Calculated properties

Formula	Symmetry	Case	Method	Theoretical band gap [eV]
CaLaIr	P3m1	on the lattice of SrLaIr	TPSS	0.00
Rb2Te5 (0 0 1)	C2/m	5.1 Å thick film	GW (G0W0 from r2SCAN)	2.14